crystal  symmetry  functional  real relative permittivity (n² − k²) at 633 nm  imaginary part of the dielectric function at 633 nm
Ru2TiSn  P4/mmm  r2SCAN  20  23
TaRhGa  P-62m  r2SCAN  14  30
strontium digermanide  #186  r2SCAN  18  14
Ca2CrH6  Fm-3m  r2SCAN  4.7  0.54
Ni5Zn  #65  r2SCAN  -13  20
CuAu6Zn2  #12  r2SCAN  -15  5.0
Y3Mg3Cu2Ga  #189  r2SCAN  -6.3  20
La2PdTe  #63  r2SCAN+rVV10  4.0  8.4
Pd4InAl3  #146  r2SCAN  -3.6  17
ScIn2Se4  #166  r2SCAN+rVV10  4.4  2.4
Ta2Pt3Zn  #123  r2SCAN  -2.6  27
Li2AgAl2  #166  r2SCAN  5.0  26
Pt2PdSi  #63  r2SCAN  -3.6  18
TiBiSb  Fmmm  r2SCAN  9.4  31
Pd5Sn2  #72  r2SCAN  -5.3  17
Y2Cu2Al  #127  r2SCAN  -4.8  16
MgNiAs  #129  r2SCAN  5.3  6.1
bismuth monophosphide  #12  r2SCAN+rVV10  -3.0  14
AgAu5  #8  r2SCAN  -11  2.9
La2Cu3  Cmce  r2SCAN  -12  18
V2FeCo9  #123  r2SCAN  -10  35
V2CrPtN  P4/mmm  r2SCAN  0.27  25
U2N2Se  #164  r2SCAN  5.4  6.7
Ti2CBi  Pmmn  r2SCAN+rVV10  5.9  16